Within DFT-r2SCAN, the (101) surface of Al4CON2 (space group I-42m) (ending in half a plane of O over Al) is found to have an outer atoms move out from slab middle (O) of -0.08 Å.
Within DFT-r2SCAN, Th2U2N7 (space group Fd-3m) is found to have a unscreened plasma energy of free electrons of 1.43 eV, a lowest plasmon of 13.22 eV, a sunlight absorbed by an opaque piece of 70 %, a daylight through a 10 nm film of 57 % and a mean interband ε2 from 800 to 2500 nm of 8.9.
CaLaCuSi3 (space group Fmmm) was studied in DFT-r2SCAN, where its plasma frequency equals 2.83 eV, its rms Fermi velocity equals 3.84 ×10⁵ m/s, its resistivity times mean free path equals 25.5 ×10⁻¹⁶ Ω m², its lowest plasma frequency equals 2.13 eV, its highest plasma frequency equals 3.57 eV and its resistivity times mean free path along best axis equals 16.7 ×10⁻¹⁶ Ω m².
Within DFT-r2SCAN, Ta2Fe4AlSi (space group P4/mmm) is found to have a formation energy of -0.3 eV/atom.
Within DFT-r2SCAN, the LaPd2B2C(110) surface (space group I4/mmm) is found to have a work function of 3.6 eV.
AgAlCr4S8 (space group F-43m) was studied in DFT-r2SCAN, where its mean field temperature equals 257 K, its Curie Weiss temperature equals 219 K, its magnon bandwidth equals 61 meV and its fastest magnon speed equals 2.5 km/s.
Sc6Ir2Ga (space group Immm) was studied in DFT-r2SCAN, where its nearest neighbours (Sc–Ir) equals 2.58 Å and its nearest neighbours (Sc–Ga) equals 2.91 Å.
Within DFT-r2SCAN, CaFe5As3 (space group P21/m) is found to have an interband ε2 (0.5 eV) of 32, an interband ε2 (0.75 eV) of 31, an interband ε2 (1 eV) of 26, an interband ε2 (1.25 eV) of 24, an interband ε2 (1.5 eV) of 22 and an interband ε2 (2 eV) of 17.
C11H9Br3Cu2N2O2 (space group P-1) was studied in r²SCAN+rVV10, where its electron effective mass equals 10.00 m_e.
Within r²SCAN+rVV10, Tb(10-10)/NbAs(001) is found to have a shortest distance across of 2.93 Å.
Within DFT (LDA), damiaoite (PtIn2) (biaxially strained by +1.2% in the (111) plane) (remark: without LO-TO splitting) is found to have a highest zone-center phonon of 150 cm-1.
C on O's site next to interstitial Li in monoclinic HfO2 (space group P21/c) was studied in DFT-r2SCAN (remark: C_O–Li_i(+5) may not be converged), where its transition level above valence band (+5/+1) equals 1.83 eV.
1T-HfS2 (ε_[1-100] = +3.6%, uniaxial) was studied in r²SCAN+D3(BJ), where its lattice constant a equals 3.713 Å, its lattice constant c equals 5.823 Å, its density equals 5.919 g/cm³, its mean distance to the nearest neighbour equals 2.536 Å, its shortest distance from Hf to its first shell of neighbours equals 2.536 Å and its longest distance from Hf to its first shell of neighbours equals 2.570 Å. As measured, unstrained HfS2 (CdI2 type, P-3m1) has a = 3.62, c = 5.82 Å. As measured, unstrained HfS2 (hexagonal, P-3m1) has a density of 6.03 g/cm³ (theoretical density).
Sc2O2Te (space group P-3m1) was studied in DFT-HSE06 (remark: doubtful), where its calculated smallest direct gap equals 1.107 eV.
Hf3Ni2Rh (space group Cmmm) was studied in DFT-r2SCAN, where its wavelength (dip in reflectance) equals 430 nm and its reflectance (dip in reflectance) equals 39 %.
Ba2RhHfO6 (space group Fm-3m) was studied in DFT-r2SCAN, where its shear modulus equals 96.7 GPa, its Young's modulus equals 245 GPa, its Poisson ratio equals 0.27, its density equals 7.97 g/cm³, its hydrostatic bulk modulus equals 174 GPa and its universal anisotropy index equals 0.04.
Sn(SeO3)2 (space group P21/c) was studied in r²SCAN+rVV10, where its density equals 4.71 g/cm³, its energy above competing phases equals -33 meV/atom and its cohesive energy equals 4.07 eV/atom. Experiment gives Sn(SeO3)2 (P21/c) a density of 4.68 g/cm³ (β, monoclinic, single crystal, calculated from X-ray cell).
Within DFT-r2SCAN, Au6Ag2Zn3 (space group C2/m) is found to have a shortest distance between two atoms of 2.655 Å.
BaLaO2 (space group P-3m1) was studied in DFT-r2SCAN, where its volume equals 22 Å³/atom.
Within DFT-HSE06, Zn on Al's site next to Zr on Al's site in wurtzite AlN (space group P63mc) is found to have a binding energy (positive if they attract) (Fermi level at the valence band's top) of 0.04 eV, a binding energy (positive if they attract) (Fermi level at mid-gap) of 0.65 eV, a binding energy (positive if they attract) (Fermi level at the conduction band's bottom) of -0.15 eV and a binding energy (positive if they attract) (between neutral defects) of 4.34 eV.
Within r²SCAN+U shifted to the HSE06 gap, Ca2MnZrO6 (space group P2_1/c) is found to have an onset of direct absorption at 1 per μm of 3.73 eV, a calculated onset above band gap of 0.06 eV, an onset of direct absorption at 10 per μm of 3.89 eV, a direct absorption at 589 nm of 0.00 per μm and an efficiency of an ideal solar cell 0.5 μm thick by direct absorption of 0.5 %.
Within DFT-r2SCAN, CrPd2Cu2 (space group C2/m) is found to have a states at the Fermi level per eV per atom of its element (Cr 3d) of 0.65, a states at the Fermi level per eV per atom of its element (Pd 4d) of 0.28 and a states at the Fermi level per eV per atom of its element (Cu 3d) of 0.11.
Within r²SCAN+rVV10, CsHoCoSe3 (space group Cmcm) is found to have a largest spin moment within a sphere without 4f moments of 2.29 μB.
A neutral N vacancy in Zr15WO9N16 (space group R3) (N-rich) was studied in DFT-PBEsol, where its formation energy equals 0.8 eV.
LiYZnP2 (space group P3m1) was studied in r²SCAN + spin-orbit coupling, where its valence split off energy equals 0.066 eV, its valence spin splitting equals 0.00 meV, its conduction spin splitting equals 0.00 meV and its conduction spin splitting coefficient α equals 0.07 eV Å.
CaBi4O9 (space group P2/c) was studied in DFT-r2SCAN, where its field gradient Vzz (Ca) equals -2.14 ×10²¹ V/m², its field gradient's asymmetry (Ca) equals 0.03, its quadrupole coupling size (Ca) equals 2.11 MHz and its highest NQR line (Ca) equals 0.452 MHz.
Within DFT-HSE06, NaZnF3 (space group R3c) is found to have a calculated smallest direct gap of 6.207 eV.
TaNiRhPt (space group I-4m2) was studied in DFT-r2SCAN (remark: metallic, and in good metals electrons carry most of the heat), where its bulk over shear modulus equals 2.37, its longitudinal sound speed equals 5.18 km/s, its transverse sound speed equals 2.69 km/s, its mean sound speed equals 3.01 km/s, its Debye temperature equals 371 K and its minimum lattice thermal conductivity equals 1.0 W/(m K).
SrAgF4 (space group I4/mcm) was studied in DFT-r2SCAN, where its rms displacement along one axis at 298 K (Ag) equals 0.098 Å, its rms displacement along one axis at 298 K (Sr) equals 0.091 Å and its rms displacement along one axis at 298 K (F) equals 0.125 Å.
Within DFT-r2SCAN, Pt3AgP (space group C2/m) is found to have a reflectance (450 nm) of 45 %, a reflectance (550 nm) of 50 %, a reflectance (633 nm) of 53 % and a reflectance (650 nm) of 54 %.
Within r²SCAN+rVV10, Tl4CeU3S12 (space group Im-3m) is found to have an electrons per atom (filled shells, Tl 6s) of 2.0, a band centre from the valence band top (filled shells, Tl 6s) of -4.21 eV, an electrons per atom (filled shells, Tl 6p) of 0.6, an electrons per atom (filled shells, Ce 5d) of 2.2, an electrons per atom (filled shells, Ce 4f) of 1.0 and a band centre from the valence band top (filled shells, Ce 4f) of -1.31 eV.
Within DFT-PBEsol, CrW2CN2 (space group I4/mmm) is found to have a bulk modulus of 359 GPa.